Formula  Space group  Theory  Remark  Result
platinum gold antimonide (Pt<sub>6</sub>AuSb)  Fm-3m  PBEsol  -  Poisson's ratio (Hill average) 0.413; longitudinal speed of sound in a polycrystal 3.911 km/s; transverse speed of sound in a polycrystal 1.505 km/s; elastic Debye temperature 202.1 K
Hf2InGa  Amm2  PBEsol  -  Poisson's ratio (Hill average) 0.297; longitudinal speed of sound in a polycrystal 4.077 km/s; transverse speed of sound in a polycrystal 2.191 km/s; elastic Debye temperature 269.5 K
Cu3Li  Pm-3m  PBEsol  -  Poisson's ratio (Hill average) 0.328; longitudinal speed of sound in a polycrystal 4.816 km/s; transverse speed of sound in a polycrystal 2.438 km/s; elastic Debye temperature 359.6 K
intermetallic Ba<sub>2</sub>Zn  Amm2  PBEsol  -  Poisson's ratio (Hill average) 0.291; longitudinal speed of sound in a polycrystal 2.436 km/s; transverse speed of sound in a polycrystal 1.322 km/s; elastic Debye temperature 124.7 K
barium calcium zinc germanide (BaCaZn<sub>2</sub>Ge<sub>2</sub>)  P-3m1  PBEsol  -  Poisson's ratio (Hill average) 0.205; longitudinal speed of sound in a polycrystal 4.264 km/s; transverse speed of sound in a polycrystal 2.597 km/s; elastic Debye temperature 298.2 K
intermetallic WZn<sub>6</sub>  Fm-3m  optB88-vdW  -  Poisson's ratio (Hill average) 0.269; longitudinal speed of sound in a polycrystal 4.801 km/s; transverse speed of sound in a polycrystal 2.700 km/s; elastic Debye temperature 355.1 K
AlSbO<sub>4</sub>  I-4  r2SCAN  doubtful: two programs disagree under PBEsol  Poisson's ratio (Hill average) 0.218